{"formula": "Cu₃Pt₄Rh", "sg": "I4/mmm", "xc": "r2SCAN meta-GGA", "energy above the convex hull [meV atom⁻¹]": 20, "cohesive energy per atom [eV atom⁻¹]": 5.11, "D(EF) [per eV per atom]": 0.58, "unenhanced Sommerfeld coefficient γ [mJ/(mol K²)]": 10.88, "density [g/cm3]": 16.21, "SOC-corrected formation energy [eV atom⁻¹]": -0.124}
{"formula": "Zn₂Ru₄ZrGe", "sg": "P4/mmm", "xc": "r2SCAN meta-GGA", "energy above the convex hull [meV atom⁻¹]": 98, "cohesive energy per atom [eV atom⁻¹]": 5.00, "D(EF) [per eV per atom]": 0.71, "unenhanced Sommerfeld coefficient γ [mJ/(mol K²)]": 13.44, "density [g/cm3]": 10.1}
{"formula": "Pt₂Hf₂Sc", "sg": "P4/mbm", "xc": "r2SCAN meta-GGA", "energy above the convex hull [meV atom⁻¹]": 105, "cohesive energy per atom [eV atom⁻¹]": 6.61, "D(EF) [per eV per atom]": 0.77, "unenhanced Sommerfeld coefficient γ [mJ/(mol K²)]": 9.15, "density [g/cm3]": 13.5, "SOC-corrected formation energy [eV atom⁻¹]": -0.987}
{"formula": "FeNaS₂", "sg": "C2/m", "xc": "PBEsol+DMFT", "remark": "not the ground state", "Sommerfeld constant [mJ/(mol K²)]": 6.524}
{"formula": "amorphous Zr₀.₆₅Au₀.₁₃Ni₀.₁₂Si₀.₁", "xc": "r2SCAN meta-GGA", "remark": "a learned potential made the glass", "S_vib(300 K) [k_B per atom]": 4.46, "zero-point energy (ZPE) [meV atom⁻¹]": 27.9}
{"formula": "SnTi₅", "sg": "Cmmm", "xc": "PBEsol+DMFT at 600 K with a fixed double counting", "share of the density of states projected onto magnetic ions at the poorer gap edge in dynamical mean-field theory (0 if there is no gap or a wide band sets it) [%]": 0.00, "electronic heat capacity coefficient by DMFT [mJ/(mol K²)]": 18.78}
{"formula": "ordered Cd₀.₅Zn₀.₅S", "sg": "Pmn2₁", "xc": "r²SCAN+rVV10, harmonic, at constant volume", "harmonic heat capacity at 298 K by r2SCAN [J/(mol K)]": 45.6}
{"formula": "La3Cu11", "sg": "Immm", "xc": "r2SCAN meta-GGA", "energy above the convex hull [meV atom⁻¹]": 22, "cohesive energy per atom [eV atom⁻¹]": 4.03, "D(EF) [per eV per atom]": 0.39, "unenhanced Sommerfeld coefficient γ [mJ/(mol K²)]": 12.7, "density [g/cm3]": 7.86}
{"formula": "DyZnPO", "sg": "R-3m", "xc": "r2SCAN meta-GGA", "isochoric heat capacity CV at T = 50 K [J/(mol K)]": 21.6, "isochoric heat capacity CV at T = 100 K [J/(mol K)]": 47.6, "isochoric heat capacity CV at T = 200 K [J/(mol K)]": 76.0, "isochoric heat capacity CV at T = 298 K [J/(mol K)]": 87.2, "isochoric heat capacity CV at T = 600 K [J/(mol K)]": 96.4, "isochoric heat capacity CV at T = 1000 K [J/(mol K)]": 98.4}
{"formula": "ZnPt₁₂Hf₃", "sg": "P4/mmm", "xc": "r2SCAN meta-GGA", "energy above the convex hull [meV atom⁻¹]": 0.0, "cohesive energy per atom [eV atom⁻¹]": 6.52, "D(EF) [per eV per atom]": 0.42, "unenhanced Sommerfeld coefficient γ [mJ/(mol K²)]": 16.0, "density [g/cm3]": 19.39, "SOC-corrected formation energy [eV atom⁻¹]": -0.951}
{"formula": "IrGd₂O₆", "sg": "P2₁2₁2₁", "xc": "r2SCAN meta-GGA", "phonon contribution to the entropy (T = 50 K) [J/(mol K)]": 17.1, "phonon contribution to the entropy (T = 100 K) [J/(mol K)]": 55.8, "phonon contribution to the entropy (T = 200 K) [J/(mol K)]": 132.3, "phonon contribution to the entropy (T = 298 K) [J/(mol K)]": 196.2, "phonon contribution to the entropy (T = 600 K) [J/(mol K)]": 333.0, "phonon contribution to the entropy (T = 1000 K) [J/(mol K)]": 442.8}
{"formula": "GaRhCu₂", "sg": "F4̄3m", "xc": "r2SCAN meta-GGA", "energy above the convex hull [meV atom⁻¹]": 97, "cohesive energy per atom [eV atom⁻¹]": 4.28, "D(EF) [per eV per atom]": 0.44, "unenhanced Sommerfeld coefficient γ [mJ/(mol K²)]": 4.20, "density [g/cm3]": 9.82}
{"formula": "V12IrGe3", "sg": "Pmmm", "xc": "r2SCAN meta-GGA", "energy above the convex hull [meV atom⁻¹]": 4, "cohesive energy per atom [eV atom⁻¹]": 5.10, "D(EF) [per eV per atom]": 1.06, "unenhanced Sommerfeld coefficient γ [mJ/(mol K²)]": 40.0, "density [g/cm3]": 7.97, "SOC-corrected formation energy [eV atom⁻¹]": -0.428}
{"formula": "AlNbSc₂C", "sg": "P4/mmm", "xc": "PBEsol+DMFT", "Sommerfeld constant [mJ/(mol K²)]": 7.305}
{"formula": "In₆Ag₅", "sg": "C2/m", "xc": "r2SCAN meta-GGA", "energy above the convex hull [meV atom⁻¹]": 71, "cohesive energy per atom [eV atom⁻¹]": 2.60, "D(EF) [per eV per atom]": 0.34, "unenhanced Sommerfeld coefficient γ [mJ/(mol K²)]": 8.8, "density [g/cm3]": 8.55}
{"formula": "SnIrRuMg", "sg": "Imm2", "xc": "PBEsol+DMFT", "Sommerfeld constant [mJ/(mol K²)]": 3.112}
{"formula": "Mo₂Sb₃", "sg": "C2/m", "xc": "r2SCAN meta-GGA", "energy above the convex hull [meV atom⁻¹]": 14, "cohesive energy per atom [eV atom⁻¹]": 3.77, "D(EF) [per eV per atom]": 0.31, "unenhanced Sommerfeld coefficient γ [mJ/(mol K²)]": 3.65, "density [g/cm3]": 8.71, "SOC-corrected formation energy [eV atom⁻¹]": 0.016}
{"formula": "SrBaAgBi", "sg": "F-43m", "xc": "PET-OMAD-S (machine-learned potential)", "lowest zone-center optical phonon frequency (negative if imaginary) [cm-1]": 50.44, "orientation-averaged linear thermal expansion coefficient αL(300 K) [ppm/K]": 18.99, "average Grüneisen parameter at room temperature": 1.465, "isobaric heat capacity Cp at room temperature [J/(mol K)]": 101.24, "S at 298.15 K [J/(mol K)]": 219.12}
{"formula": "CoBa₂SbO₆", "sg": "P6̄m2", "xc": "r²SCAN+U, harmonic", "upper limit over lower limit of the lowest-frequency gap in the r2SCAN+U phonon spectrum (set to 1 without a gap)": 1.03, "zero-point energy (r2SCAN+U) [meV atom⁻¹]": 60.3, "S_vib (298 K, r2SCAN+U) [J/(mol K)]": 224}
{"formula": "Sr3NiAu", "sg": "C2/m", "xc": "r2SCAN meta-GGA", "energy above the convex hull [meV atom⁻¹]": 69, "cohesive energy per atom [eV atom⁻¹]": 3.00, "D(EF) [per eV per atom]": 0.78, "unenhanced Sommerfeld coefficient γ [mJ/(mol K²)]": 9.15, "density [g/cm3]": 4.95, "SOC-corrected formation energy [eV atom⁻¹]": -0.308}
{"formula": "Ga₃Sm₅", "sg": "P4/ncc", "xc": "r2SCAN meta-GGA", "D(EF) [per eV per atom]": 0.70, "unenhanced Sommerfeld coefficient γ [mJ/(mol K²)]": 13.12, "density [g/cm3]": 7.35, "total magnetic moment without the 4f contribution [μB per formula unit]": 0.25}
{"formula": "Co4GeAs3", "sg": "Pm", "xc": "r2SCAN meta-GGA", "energy above the convex hull [meV atom⁻¹]": 3, "cohesive energy per atom [eV atom⁻¹]": 4.11, "D(EF) [per eV per atom]": 0.36, "unenhanced Sommerfeld coefficient γ [mJ/(mol K²)]": 6.72, "density [g/cm3]": 8.51}
{"formula": "Ga₄RhLaGe₂", "sg": "P4/mmm", "xc": "r²SCAN, harmonic", "ratio of the frequencies just above and just below the lowest phonon gap in r2SCAN (1 for a gapless spectrum)": 1.15, "zero-point energy (ZPE) calculated with r2SCAN [meV atom⁻¹]": 26.1, "r2SCAN vibrational entropy at 298 K [J/(mol K)]": 304.0}
{"formula": "Al₂CuTi", "sg": "P4mm", "xc": "r2SCAN meta-GGA", "lowest zone-center optical phonon frequency (negative if imaginary) [cm-1]": 159.8, "orientation-averaged linear thermal expansion coefficient αL(300 K) [ppm/K]": 12.52, "average Grüneisen parameter at room temperature": 1.746, "isobaric heat capacity Cp at room temperature [J/(mol K)]": 93.56, "S at 298.15 K [J/(mol K)]": 111.92}
{"formula": "NiTi₂O₁₀P₂", "sg": "P2₁/c", "xc": "r²SCAN+U", "isochoric heat capacity CV at T = 50 K [J/(mol K)]": 24, "isochoric heat capacity CV at T = 100 K [J/(mol K)]": 88, "isochoric heat capacity CV at T = 200 K [J/(mol K)]": 188, "isochoric heat capacity CV at T = 298 K [J/(mol K)]": 248, "isochoric heat capacity CV at T = 600 K [J/(mol K)]": 326, "isochoric heat capacity CV at T = 1000 K [J/(mol K)]": 354}
{"formula": "AuPd₅Fe₆", "sg": "Immm", "xc": "r2SCAN meta-GGA", "energy above the convex hull [meV atom⁻¹]": 29, "cohesive energy per atom [eV atom⁻¹]": 4.42, "D(EF) [per eV per atom]": 0.58, "unenhanced Sommerfeld coefficient γ [mJ/(mol K²)]": 16.4, "density [g/cm3]": 10.6, "SOC-corrected formation energy [eV atom⁻¹]": -0.094}
{"formula": "Al₈Ga", "sg": "I4/mmm", "xc": "r2SCAN meta-GGA", "energy above the convex hull [meV atom⁻¹]": 26, "cohesive energy per atom [eV atom⁻¹]": 3.48, "D(EF) [per eV per atom]": 0.37, "unenhanced Sommerfeld coefficient γ [mJ/(mol K²)]": 7.92, "density [g/cm3]": 3.29}
{"formula": "Ni₅GeAs₂", "case": "(001)-oriented film, thickness t ≈ 11 Å (ordered-cell indices)", "xc": "PBEsol+DMFT", "Sommerfeld constant [mJ/(mol K²)]": 9.712}
{"formula": "MnScCr2Se6", "sg": "R3", "xc": "r2SCAN meta-GGA", "energy above the convex hull [meV atom⁻¹]": 100, "cohesive energy per atom [eV atom⁻¹]": 3.96, "D(EF) [per eV per atom]": 0.37, "unenhanced Sommerfeld coefficient γ [mJ/(mol K²)]": 8.7, "density [g/cm3]": 5.27}
{"formula": "amorphous Te-Si-S (30 at.% Si and 20 at.% S, balance Te)", "xc": "r²SCAN+rVV10", "remark": "a learned potential made the glass", "S_vib(300 K) [k_B per atom]": 4.52, "zero-point energy (ZPE) [meV atom⁻¹]": 36.8}
{"formula": "ordered Mg₀.₅Zn₀.₅TiPt₂", "sg": "R3̄m", "xc": "PBEsol+DMFT", "Sommerfeld constant [mJ/(mol K²)]": 7.648}
{"formula": "W₂Ta₃B₁₂", "sg": "Immm", "xc": "r²SCAN, harmonic, at constant volume", "harmonic heat capacity at 298 K by r2SCAN [J/(mol K)]": 264}